[PBEsol] Al5As4Bi (I-4): conventional cell volume (20 atoms) = 489.7 Å³
[PET-OMAD-S (machine-learned potential)] Al3PAs2 (Cc): unit-cell volume (24 atoms) = 528.6 Å³
[optB86b-vdW] Sb4Se3 (R-3m): unit cell volume (hexagonal axes) = 593.0 Å³, number of formula units Z = 3
[HSE06] RbIn(CO3)2 (C2/c): volume of the unit cell (Z = 4) = 547.6 Å³
[r2SCAN] MgSnSSe (C2/m): cell volume (16 atoms) = 366.5 Å³
[PBE] Cs2SrAu4 (Pbam): unit-cell volume = 571.8 Å³, number of formula units Z = 2
[HSE06] Hf4AuZnN2 (P-6m2): cell volume V = 126.6 Å³, number of formula units Z = 1
[r2SCAN+rVV10] La4As3S (R-3m): cell volume V (hexagonal axes, Z = 3) = 681.1 Å³
[rev-vdW-DF2] Dy4GaSbS9 (Aea2): unit cell volume = 2587 Å³, number of atoms in the cell = 120
[r2SCAN] Mg6Ti2NbPb3 (C2/m): volume of the unit cell (Z = 2) = 491.3 Å³
[HSE06] SrLa2Se4 (I-42d): unit cell volume = 762.2 Å³, number of atoms in the cell = 28
[PBEsol] Ti3ZnN2 (P6_3/mmc): volume of the unit cell (12 atoms) = 140.1 Å³
[HSEsol] Bi2In2Te5 (Cm): cell volume V (Z = 2) = 592.2 Å³
[PET-OMAD-S (machine-learned potential)] Os (P6_3/mmc): unit cell volume (2 atoms) = 27.75 Å³
[PBEsol] Li4HgGeO4 (C2/m): unit cell volume = 213.6 Å³, number of formula units Z = 2, volume per atom = 10.68 Å³
[r2SCAN+rVV10] VReO6 (Pc): unit cell volume (16 atoms) = 189.4 Å³
[rVV10] HfPtS4 (C2/m): unit cell volume = 253.0 Å³, number of atoms in the cell = 12, volume per atom = 21.09 Å³
[GFN1-xTB (tight binding)] Ga3AlAs4 (R3m): unit-cell volume (hexagonal axes) = 562.5 Å³, number of formula units Z = 3, volume per atom = 23.44 Å³
[r2SCAN] Sc5P3 (P6_3/mcm): unit-cell volume = 287.5 Å³, number of formula units Z = 2, volume per atom = 17.97 Å³
[EAM (force field)] PtAu4 (I4/m): cell volume V (Z = 2) = 173.9 Å³, volume per atom = 17.39 Å³
[r2SCAN] BeW6O12 (P1): volume of the conventional unit cell (Z = 1) = 246.2 Å³, volume per atom = 12.96 Å³
[PBEsol] RbKZn2P2 (P-3m1): conventional cell volume = 147.7 Å³, number of atoms in the cell = 6, volume per atom = 24.62 Å³
[r2SCAN] La2GeMoO8 (I-4): volume of the conventional unit cell (24 atoms) = 327.7 Å³
[r2SCAN] LuKF4 (P4/mmm): unit-cell volume (6 atoms) = 88.21 Å³